DFT results

| crystal | symmetry | method | H$_{V}$ (empirical estimate) [GPa] | longitudinal wave speed c$_{L}$ in a polycrystal [km s⁻¹] | transverse wave speed c$_{T}$ in a polycrystalline solid [km s⁻¹] | θ$_{D}$ from the mean sound velocity [K] |
|---|---|---|---|---|---|---|
| Al$_{2}$InB$_{3}$P$_{3}$Sb$_{3}$ | P31m | DFT (PBEsol) | 8.247 | 5.905 | 3.459 | 420.7 |
| Al$_{2}$In$_{2}$P$_{2}$AsSb | P1 | DFT (PBEsol) | 4.976 | 4.951 | 2.724 | 307.7 |